Crystal  Symmetry  Theory  Result
NaCl-type SnSe  -  DFT-PBE  cell volume V 221.6 Å³; number of formula units Z 4
MgZnSe2  P-4m2  DFT-PBEsol  cell volume V 96.96 Å³; number of formula units Z 1; volume per atom 24.24 Å³
MoCu2  I4/mmm  HSEsol  cell volume V 75.68 Å³; number of atoms in the cell 6
SrCaMgP2  Cmc21  DFT-PBEsol  cell volume V (Z = 4) 484.8 Å³